| Formula | Symmetry | Case | Functional | Remark | Result |
|---|---|---|---|---|---|
| α-PbO2-type GeO2 | Pbcn | O vacancy | DD-RSH-CAM | further charges may be stable | transition level above valence band (+2/0) 3.93 eV; transition level below conduction band (+2/0) 1.32 eV |
| orthorhombic Cu<sub>2</sub>GeSe<sub>3</sub> | - | - | r2SCAN | - | shear modulus 29 GPa; Young's modulus 76 GPa |
| SrAg<sub>2</sub>Ga<sub>2</sub> | I4/mmm | - | r2SCAN | metallic, and in good metals electrons carry most of the heat | bulk over shear modulus 3.08; longitudinal sound speed 3.64 km/s; transverse sound speed 1.73 km/s; mean sound speed 1.95 km/s; Debye temperature 207 K; minimum lattice thermal conductivity 0.51 W/(m K) |
| SrCa<sub>3</sub>Zr<sub>4</sub>O<sub>12</sub> | P-42m | - | r2SCAN | doubtful: the cell and its end members may not have kept one structure | energy of mixing from SrZrO3 and CaZrO3 in the I4/mcm structure 2.184 meV/atom |
| La<sub>3</sub>YGe<sub>2</sub>C | Immm | - | r2SCAN | - | resistivity times mean free path along worst axis 146 ×10⁻¹⁶ Ω m² |
| CaAu<sub>2</sub>Br<sub>8</sub> | I422 | - | r2SCAN+rVV10 | - | formation energy -0.7 eV per atom |
| K3NaU3S8 | R-3m | - | r2SCAN+rVV10 | - | mean electron effective mass 4.50 electron masses |
| Y<sub>2</sub>FeZnO<sub>6</sub> | R-3 | constrained to the La<sub>2</sub>FeZnO<sub>6</sub> lattice | MACE-MPA-0 (machine-learned potential) | - | lowest optical phonon at the zone centre (negative if imaginary) 120.8 cm⁻¹ |